GGA-PBEsol run on I3 In1 Mn1 (No. 12) (remark: not the ground state) finished: unit cell volume (20 atoms) = 755.4 Å³, volume per atom = 37.77 Å³
GGA-PBE run on F9 Fe1 Ga2 (No. 164) finished: cell volume V = 171.7 Å³, number of atoms in the cell = 12
PW91 run on C1 N1 Nb1 Ta1 (No. 6) finished: volume of the conventional unit cell = 90.34 Å³, number of formula units Z = 2
r2SCAN+U run on lithium metavanadate (No. 5) finished: unit-cell volume = 537.6 Å³, number of formula units Z = 8, volume per atom = 13.44 Å³
PET-MAD-S 1.6+D3(BJ) (machine-learned potential) run on Zn2PAt (I-42d) finished: conventional cell volume (16 atoms) = 416.6 Å³
GGA-PBE run on tantalum pentoxide (No. 59) finished: unit-cell volume = 198.4 Å³, number of atoms in the cell = 14
SCAN run on O6 Ru1 Sr2 Ti1 (No. 87) finished: unit cell volume (Z = 2) = 239.7 Å³
r2SCAN meta-GGA run on B10 Hf7 Rh2 (No. 65) finished: volume of the unit cell (38 atoms) = 434.0 Å³
rigid-ion Morse (force field) run on rutile tin dioxide finished: cell volume = 71.81 Å³, number of atoms in the cell = 6, volume per atom = 11.97 Å³
SevenNet-0 (machine-learned potential) run on BaSrFeBiO6 (F-43m) (remark: not the ground state) finished: unit-cell volume (Z = 4) = 574.9 Å³
GGA-PBEsol run on Al5 Si1 (No. 189) finished: cell volume = 95.15 Å³, number of formula units Z = 1, volume per atom = 15.86 Å³
GGA-PBE run on P2 Te3 Y4 (No. 215) finished: cell volume (Z = 1) = 333.4 Å³
GFN1-xTB (tight binding) run on face-centered cubic iridium finished: volume of the unit cell = 61.02 Å³, number of atoms in the cell = 4
r2SCAN meta-GGA run on B1 Mn1 N1 Ti1 (No. 63) finished: volume of the unit cell (Z = 4) = 142.4 Å³
r2SCAN meta-GGA run on Sb1 Sc4 Se1 Te2 (No. 10) finished: cell volume = 193.8 Å³, number of formula units Z = 1, volume per atom = 24.23 Å³
r2SCAN meta-GGA run on Be2 Mg1 Se4 Zn1 (No. 82) finished: cell volume V = 328.8 Å³, number of formula units Z = 2
EAM (force field) run on Cu6MgAl (Fm-3m) finished: unit-cell volume = 448.7 Å³, number of formula units Z = 4
GGA-PBEsol run on O6 Si1 Ti1 Zn2 (No. 146) finished: conventional cell volume (hexagonal axes) = 279.2 Å³, number of atoms in the cell = 30
GGA-PBE run on Si2 Sn1 (No. 191) finished: cell volume = 60.81 Å³, number of atoms in the cell = 3, volume per atom = 20.27 Å³
GGA-PBEsol run on Co1 Cu3 Ni2 Sn2 (No. 6) finished: unit cell volume = 103.7 Å³, number of atoms in the cell = 8, volume per atom = 12.97 Å³
r2SCAN+rVV10 run on Na3 Se4 (No. 6) finished: unit-cell volume (28 atoms) = 708.7 Å³
r2SCAN meta-GGA run on ordered MgSe₀.₆Te₀.₄ (No. 160) finished: unit-cell volume (hexagonal axes, 30 atoms) = 874.1 Å³
GGA-PBE run on Ge3 V5 (No. 140) finished: cell volume (32 atoms) = 444.5 Å³
r2SCAN meta-GGA run on Al3 Au2 Ba1 (No. 12) finished: unit cell volume (Z = 6) = 808.2 Å³, volume per atom = 22.45 Å³
HSE06+D3 run on AlAsSiS (P3m1) finished: unit cell volume (Z = 1) = 91.34 Å³
r2SCAN meta-GGA run on 1T-niobium disulfide finished: unit-cell volume (3 atoms) = 61.08 Å³, volume per atom = 20.36 Å³
r2SCAN meta-GGA run on Cd3 S1 Te3 Zn1 (No. 156) finished: cell volume V = 247.8 Å³, number of formula units Z = 1
SevenNet-l3i5 (machine-learned potential) run on ordered Hf₀.₅Zr₀.₅O₂ (No. 14) finished: unit cell volume (12 atoms) = 156.3 Å³
r2SCAN meta-GGA run on Ca1 P1 Pd3 (No. 129) finished: unit-cell volume = 176.1 Å³, number of atoms in the cell = 10
GGA-PBEsol run on half-Heusler HfPtGe finished: volume of the conventional unit cell (Z = 4) = 228.1 Å³
r2SCAN meta-GGA run on La1 N5 Zr3 (No. 8) finished: volume of the conventional unit cell = 264.4 Å³, number of atoms in the cell = 18, volume per atom = 14.69 Å³
GFN1-xTB (tight binding) run on Al1 Ga1 In2 N4 (No. 40) finished: volume of the unit cell = 471.5 Å³, number of formula units Z = 4, volume per atom = 14.73 Å³